Simulation summary

r2SCAN+D3(BJ) gives a nanosheet of 3R-molybdenum(IV) selenide (2 layers) a cleavage energy of 0.45 J/m².
r2SCAN predicts that the (010) surface of CoNiSi2 in Pmc21 (5.7 Å film) has a D(E) averaged from about 0.2 eV below to about 0.2 eV above EF of 0.670 states/eV per atom.
r2SCAN predicts that molybdenum dioxydifluoride in Cc, monoclinic (remark: without LO-TO splitting) has a top zone-centre optical mode of 1034 cm^-1.
HSE06@PBE predicts that CaMg₂As₂ in P-3m1, trigonal (at 4 GPa) has a theoretical direct band gap of 2.739 eV.
PBE gives Na2Te in Fm-3m (-1.6% biaxial strain in the (001) plane) a CBM effective mass of 0.22 m0.
r2SCAN+rVV10 gives Ba₂CaLaSb₃ in P2₁3, cubic a calculated density of 5.33 g/cm^3, an E_compound − E_competing phases of 53 meV atom⁻¹ and an atomization energy per atom of 4.07 eV atom⁻¹.
LDA gives LiNi₂Si in Fm-3m, cubic (on the lattice of LiCu2Si) a D(E) averaged from about 0.2 eV below to about 0.2 eV above EF of 0.601 states/eV per atom, an avg. Fermi velocity vF of 5.080 10⁵ m/s and a largest atomic spin magnetic moment of 0.000 μB.
PBEsol predicts that Rb₂AuTl in Fm-3m, cubic (wavelength: 633, thickness: 10) has a smallest principal plasma frequency ħω_p of 4.45 eV, a plasma frequency anisotropy ωp,mid/ωp,max along the principal axes of 1, a spectral width of the transparent region above the lowest plasmon frequency of 0.31 eV, a R(633 nm) of 74 %, a Q_LSP (−ε′/ε″) at 633 nm of 3.01 and a lightness L* of 54.
r2SCAN gives GdAsSe in P4/nmm, tetragonal (wavelength: 633, thickness: 10) a smallest principal plasma frequency ħω_p of 0.56 eV, a R(633 nm) of 52 %, a Q_LSP (−ε′/ε″) at 633 nm of 0.00, a lightness L* of 66, a color coordinate a* of 14 and a CIE 1976 colour parameter b* of 13.
r2SCAN+U predicts that Co₂CrTaO₆ in R3, rhombohedral has a magnetic moment per atom of 0.30 μB/atom.
PBEsol gives ThGeSe in I4/mmm a ρ(300 K) for 8 nm × 8 nm wire of 46.4 uOhm cm.
HSE06 gives hafnium molybdate in P4/nnc, tetragonal a theoretical minimum direct band gap of 4.65 eV.